DFT results

According to DFT-PBEsol, Pb$_7$Sn$_3$ in #12 has a cell volume of 580.3 Å³, a number of atoms in the cell of 20 and a volume per atom of 29.02 Å³.